According to r²SCAN, LaNbO$_3$(TeO$_3$) (space group P$\bar{1}$, triclinic) has a cell volume of 523.8 Å³ and a number of formula units Z of 4.
At the r²SCAN+SOC level, B2 AlIr (space group Pm$\bar{3}$m, cubic) shows a conventional cell volume of 26.81 Å³ and a number of formula units Z of 1.
According to rSCAN, NaCuS (space group F$\bar{4}$3m, cubic) has a cell volume of 209.7 Å³ and a number of atoms in the cell of 12.
According to r²SCAN, LiLuS$_2$ (space group P$\bar{3}$m1, trigonal) has a cell volume (4 atoms) of 78.44 Å³ and a volume per atom of 19.61 Å³.
At the GGA-PBEsol level, Hf$_2$Zr$_2$N$_5$H (space group C2, monoclinic) shows a unit cell volume (Z = 2) of 227.8 Å³ and a volume per atom of 11.39 Å³.
According to GGA-PBEsol, AgNi6Au (space group P4/mmm) has a unit cell volume of 95.85 Å³ and a number of atoms in the cell of 8.
At the MACE-MPA-0 (machine-learned potential) level, Pt$_2$NiCoAl$_6$ (space group P3m1, trigonal) shows a volume of the unit cell (10 atoms) of 150.8 Å³.
At the PET-OMat-S+D3(BJ) (machine-learned potential) level, Sr6AlInN6 (space group P-6) shows a unit cell volume of 275.1 Å³, a number of formula units Z of 1 and a volume per atom of 19.65 Å³.
According to PET-OMat-S+D3(BJ) (machine-learned potential), ordered InTe$_{0.5}$Se$_{0.5}$ (space group R3m, rhombohedral) has a volume of the unit cell (hexagonal axes) of 385.4 Å³ and a number of atoms in the cell of 12.
According to TM, Zr2InC (space group R-3m) has a cell volume V (hexagonal axes) of 216.5 Å³ and a number of formula units Z of 3.
At the MACE-MPA-0+D3(BJ) (machine-learned potential) level, Cs$_2$CdTe$_2$ (space group Ibam, orthorhombic) shows a unit cell volume of 891.8 Å³ and a number of formula units Z of 4.
According to r²SCAN+rVV10, Zr$_4$HCl$_4$ (space group R3m, rhombohedral) has a volume of the conventional unit cell (hexagonal axes, Z = 3) of 544.6 Å³.
According to r²SCAN, In2Hf2O7 (space group C2/m) has a cell volume (Z = 2) of 330.1 Å³ and a volume per atom of 15.01 Å³.
At the r²SCAN level, AuCu3-type LaSn$_3$ shows a conventional cell volume of 110.5 Å³ and a number of atoms in the cell of 4.
According to r²SCAN, GeSi3 (space group R-3m) has a cell volume (hexagonal axes) of 497.7 Å³, a number of formula units Z of 6 and a volume per atom of 20.74 Å³.
At the LDA level, TaRe$_2$Mo$_2$P$_5$ (space group Amm2, orthorhombic) shows a cell volume of 282.1 Å³ and a number of atoms in the cell of 20.